1. NbW3Mo2 [Imma, #74]: r2SCAN (remark: metallic, and in good metals electrons carry most of the heat) Pugh ratio (K/G) 2.16, speed of sound (longitudinal) 5.60 km s⁻¹, shear wave velocity 3.00 km s⁻¹, Debye-averaged speed of sound 3.35 km s⁻¹, Debye temp. 395 K, κ_min 1.0 W/(m K)
2. CaY2O4 [Pnma, #62], calculated at 300 K: r2SCAN 50% quantile of the κ_L-weighted phonon frequency distribution for a 100 nm grain size 99 cm-1, 90% quantile of the κ_L-weighted phonon frequency distribution for a 100 nm grain size 263 cm-1
3. NbS (niobium monosulfide) [P4/nmm, #129]: r2SCAN B_0 116 GPa
4. Al2BAs3 [Imm2, #44], +0.5% equibiaxial strain in (100): PBEsol average volume per atom 19.6 Å³/atom
5. Y3RuIn2 [Cmmm, #65]: r2SCAN absorptive part of the interband relative permittivity at 3 eV 16, absorptive part of the interband relative permittivity at 5 eV 6.8
6. Ta4AlC3 [P6_3/mmc, #194], dilute-limit Ag incorporation: r2SCAN (remark: it replaces Al; with a chemical potential of -0.16 eV for the replaced atom) heat of solution ΔH_sol from the pure element 0.37 eV
7. Nb4SnC2Se [P-6m2]: r2SCAN 450 nm reflectance 44 %, 550 nm reflectance 55 %, 633 nm reflectance 58 %, 650 nm reflectance 60 %
8. CaCuAsF [P4/nmm, #129]: r2SCAN average volume per atom 16.3 Å³/atom
9. MnNb2O6 [P42/mnm]: r2SCAN+rVV10 (remark: doubtful) m_e* 1.27 mₑ
10. In2Ga3P5 [Cm], on the lattice of In2Ga3As5: HSE06 mean NN distance 2.490 Å, ⟨d_NN⟩ (P site, 4-fold coordination) 2.533 Å
11. Pd4CuSb [C2/m, #12]: r2SCAN unscreened Drude plasma energy 5.56 eV, minimum unscreened plasma energy over polarizations 4.63 eV, plasmonic figure of merit −ε′/ε″ at 633 nm 0.50, total solar absorptance of an opaque surface 33 %, luminous transmittance of a 10 nm thick film 29 %, bandwidth of hyperbolic dispersion 0.00 eV
12. MgNi4O5(O2)2 [P2/c, #13]: r2SCAN+U calculated VBM–CBM gap 0.31 eV